First-principles data

Compound & Symmetry & Theory & Result \\
\hline
Zr2Ni2P3 & C2/m & DFT-r2SCAN & mean Bader basin volume (Zr) 13.2 Å³; mean Bader basin volume (Ni) 11.7 Å³; mean Bader basin volume (P) 18.6 Å³ \\
orthorhombic Hf4GeC2 & Cmcm & DFT-r2SCAN & mean Bader basin volume (Hf) 13.9 Å³; mean Bader basin volume (Ge) 24.2 Å³; mean Bader basin volume (C) 14.7 Å³ \\